Computed values

| Crystal | Symmetry | Case | Functional | Remark | Result |
|---|---|---|---|---|---|
| monoclinic RuCuCa₂O₆ | P2₁/c | - | r2SCAN | - | valence band effective density of states Nv at 300 K 5.3e+19 per cm³; energy separation to the next valence band of the same spin 0.09 eV; energy offset to the valence-band maximum of the other spin channel 0.49 eV |
| amorphous Fe56Nb20B13Ga11 | - | - | r2SCAN | a learned potential made the glass | isochoric specific heat capacity from harmonic phonons at 100 K 0.216 kJ/(kg K); isochoric specific heat capacity from harmonic phonons at 150 K 0.292 kJ/(kg K); isochoric specific heat capacity from harmonic phonons at 200 K 0.334 kJ/(kg K); isochoric specific heat capacity from harmonic phonons at 250 K 0.360 kJ/(kg K); isochoric specific heat capacity from harmonic phonons at 300 K 0.376 kJ/(kg K); isochoric specific heat capacity from harmonic phonons at 400 K 0.394 kJ/(kg K) |
| orthorhombic AgNiSr₂As₄ | Amm2 | - | r2SCAN | - | As 4p orbital occupancy per atom 4.0; mean energy of the filled arsenic 4p states measured from the Fermi level -3.29 eV |
| orthorhombic PbRa₂F₆ | Immm | - | r2SCAN | - | electron effective mass m* 0.98 m₀ |
| rhombohedral Zn₃Ni₄Mn | R-3m | - | r²SCAN+SOC | - | anisotropy constant K -0.22 MJ/m³; MAE -0.043 meV per magnetic atom; spin magnetisation 0.68 T |
| rhombohedral Sn₄Ni₂Pd | R-3m | at a pressure of 4 GPa | PBEsol | - | min. optical phonon freq. at Γ (imag. as negative) 87.84 cm-1 |
| triclinic Ni₂Mn₃TiP₆O₂₄ | P1 | - | r²SCAN+U | - | average partial charge on nickel by Bader partitioning 1.46 e; average partial charge on manganese by Bader partitioning 2.04 e; average partial charge on titanium by Bader partitioning 2.49 e; average partial charge on phosphorus by Bader partitioning 3.90 e; average partial charge on oxygen by Bader partitioning -1.46 e |
| vacancy-ordered double perovskite Rb2SnBr6 | Fm-3m | +2.25% biaxial strain in the (001) plane | PBEsol | without LO-TO splitting | highest Γ-point phonon frequency 214 cm-1 |